Cu6AlSi in Pmm2 by r2SCAN meta-GGA => EFG tensor eigenvalue V_zz for Al 0.35 ×10²¹ V/m², EFG asymmetry parameter η at the Al site 0.08, magnitude of e²qQ/h at the Al site 1.23 MHz, maximum aluminum nuclear quadrupole resonance (NQR) frequency 0.368 MHz, EFG tensor eigenvalue V_zz for Si -1.03 ×10²¹ V/m², EFG asymmetry parameter η at the Si site 0.19